Computed values

Crystal, Symmetry, Case, measured, Functional, Remark, Result
InNbB2O6, Pmn21, -, -, r2SCAN meta-GGA, has imaginary modes, electronic permittivity 3.95; ionic permittivity 17.6; refractive index 1.99; birefringence 0.049; reflectance below the gap 0.109; electronic polarisability 16.7 Å³ per formula unit
hexagonal Mo2GaC(0001)/monoclinic MnPS3(001) interface, -, -, -, r2SCAN+rVV10 with HSE06 band edges, this method failed a lab check: a barrier's change between two metals on one substrate, electron barrier 1.15 eV; hole barrier 1.84 eV
Ni2CrS4, C2/m, -, -, r2SCAN meta-GGA, -, net magnetic moment 0.00 μB/atom
LuCuS2, Pnma, -, -, r2SCAN meta-GGA, -, bulk modulus 80 GPa
RhAsTe, P213, -, -, HSE06 + SOC, -, undoped Seebeck coefficient with scattering by density of states (600 K) 742 μV/K; undoped Seebeck coefficient with scattering by density of states (900 K) 463 μV/K
RaPoO3, P21/m, -, -, HSE06 hybrid DFT, -, computed band gap 2.88 eV
BaCaSn, Pnma, -, -, r2SCAN + SOC, -, valence spin splitting 0.00 meV; valence spin splitting coefficient α 0.00 eV Å; conduction spin splitting 0.00 meV; conduction spin splitting coefficient α 0.00 eV Å
CsLiTlSb, R3m, -, -, r2SCAN + SOC, -, valence spin splitting 170 meV; conduction spin splitting 250 meV
CuSbS2, C2/c, -, "CuSbS2 (Pnma): longitudinal speed of sound 3.13 km/s (single crystal, ultrasound)", r2SCAN meta-GGA, -, bulk over shear modulus 1.79; longitudinal sound speed 3.38 km/s; transverse sound speed 1.91 km/s; mean sound speed 2.13 km/s; Debye temperature 228 K; minimum lattice thermal conductivity 0.52 W/(m K)
ScInS2, R-3m, "-1.5% biaxial strain in the (0001) plane, other dimensions held", -, HSE06 hybrid DFT, -, "computed smallest direct gap 2.061 eV; energy relative to the unstrained cell 4.436 meV/atom; mean in-plane stress, positive in tension -1.972 GPa"
MnRhSn, P63/mmc, -, -, r2SCAN meta-GGA, -, permittivity at 633 nm (ε1) -2.3; permittivity at 633 nm (ε2) 15
IrCu3, Pm-3m, -, -, r2SCAN meta-GGA, doubtful, density of states within about 0.2 eV of the Fermi level 0.691 states/eV per atom
NaCu2MnBr6, C2/c, -, -, r2SCAN+U+rVV10, -, resistivity times mean free path along worst axis 144 ×10⁻¹⁶ Ω m²; spin polarisation of current 100 %
wurtzite AlN, -, "Vac_Al-mediated Si_Al diffusion, 2- charge state", -, r2SCAN meta-GGA, -, migration barrier (within the (0 0 1) plane) 3.32 eV; top of the highest hop in which the guest moves 3.32 eV; upper bound on the migration barrier (in all three dimensions) 3.76 eV
LaY2Al2, P4/mbm, -, -, r2SCAN meta-GGA, -, mean Bader basin volume (La) 31.3 Å³; mean Bader basin volume (Y) 19.7 Å³; mean Bader basin volume (Al) 32.8 Å³
Cs2KVOF5, I4mm, -, -, r2SCAN+U, -, mean electron effective mass 11.00 m_e